Simulation summary

Cu2HgSiSeTe3 (#1) | DFT (r2SCAN) | cell volume V (Z = 1) 213.6 Å³ | volume per atom 26.71 Å³
Fe8Rh3Al (#6) | DFT (r2SCAN) | cell volume V 151.0 Å³ | number of atoms in the cell 12 | volume per atom 12.58 Å³
LuThIr (#62) | DFT (r2SCAN) | cell volume V (Z = 4) 295.3 Å³ | volume per atom 24.61 Å³
MoReC (Pna21) | DFT (r2SCAN) | cell volume V (12 atoms) 144.8 Å³
CsRhS2 (#166) | DFT (PBEsol) | cell volume V (hexagonal axes) 258.9 Å³ | number of formula units Z 3
ordered CdS0.5Se0.25Te0.25 (#12) | DFT-LDA | cell volume V (16 atoms) 349.7 Å³
Ge5C (#69) | GFN1-xTB (tight binding) | cell volume V 1015 Å³ | number of atoms in the cell 48
LaScCu3Ni (#156) | DFT (PBEsol) | cell volume V 103.0 Å³ | number of atoms in the cell 6